Computed values

[r2SCAN+rVV10] defect chalcopyrite Ga2HgSe4: volume of the unit cell (14 atoms) = 357.1 Å³
[r2SCAN] PdCs2Sb2 in I4/m: volume of the unit cell (40 atoms) = 1844 Å³
[r2SCAN+D4] C7H4NCl in Pmm2: volume of the unit cell (Z = 1) = 246.6 Å³, volume per atom = 18.97 Å³
[HSE06] α-BeH2: volume of the unit cell (36 atoms) = 280.1 Å³
[r2SCAN] RbHf4Ta2N9 in C2/m: volume of the unit cell = 519.0 Å³, number of atoms in the cell = 32, volume per atom = 16.22 Å³
[SevenNet-0 (machine-learned potential)] SnSiO4 in C2221: volume of the unit cell = 427.1 Å³, number of atoms in the cell = 24, volume per atom = 17.79 Å³
[WC] Nb2TaSe3 in R32: volume of the unit cell (hexagonal axes, Z = 3) = 320.2 Å³
[LDA] NbSiC2 in P-4m2: volume of the unit cell = 47.97 Å³, number of atoms in the cell = 4
[r2SCAN+rVV10] Au3V in Pm-3m: volume of the unit cell = 67.32 Å³, number of atoms in the cell = 4
[GFN1-xTB (tight binding)] AlGa5N6 in P-6m2 (remark: doubtful: it relaxed to a cell whose proportions differ from the given one's by over 8%): volume of the unit cell = 186.5 Å³, number of formula units Z = 1
[r2SCAN] PdAuRe2N4 in Pmma: volume of the unit cell (Z = 2) = 182.4 Å³
[r2SCAN+D3(BJ)] VOCl in Pmmn: volume of the unit cell = 97.81 Å³, number of formula units Z = 2